DFT results

| Formula | Space group | Theory | Result |
|---|---|---|---|
| Fe1 Ga1 Gd3 S7 | P6<sub>3</sub>, #173 | PBE+U | unit-cell volume (Z = 2) 496.8 Å³ |
| Pd3Ni3GeSi2 | P-6 | PET-OMat-S (machine-learned potential) | cell volume (Z = 1) 117.6 Å³; volume per atom 13.06 Å³ |
| AlTaNi2 | P4/mmm | AM05 | unit-cell volume 50.83 Å³; number of formula units Z 1; volume per atom 12.71 Å³ |
| simple cubic antimony | - | BLYP | unit cell volume (1 atom) 32.99 Å³; volume per atom 32.99 Å³ |
| Re2Cr | P-3m1 | GGA-PBEsol | cell volume V 41.11 Å³; number of formula units Z 1 |
| Li2 Nb1 O6 Ta1 | R3, #146 | MACE-MPA-0 (machine-learned potential) | cell volume (hexagonal axes) 329.3 Å³; number of formula units Z 3 |
| HfTiN2Cl2 | Pmm2 | r2SCAN+rVV10 | unit cell volume 107.4 Å³; number of atoms in the cell 6; volume per atom 17.90 Å³ |
| Ge1 I8 In2 | C2/m, #12 | r2SCAN+rVV10 | conventional cell volume (22 atoms) 912.6 Å³; volume per atom 41.48 Å³ |